crystal	symmetry	case	functional	r2SCAN molecular adsorption energy of H2O [eV]
intermetallic MgZr3	Pm-3m	(100) surface	r²SCAN	-0.85